| Crystal | Space group | Method | Cell volume per atom [Å³ per atom] |
|---|---|---|---|
| Ga2Na2TeSe3 | C2 | HSE06 | 28.5 |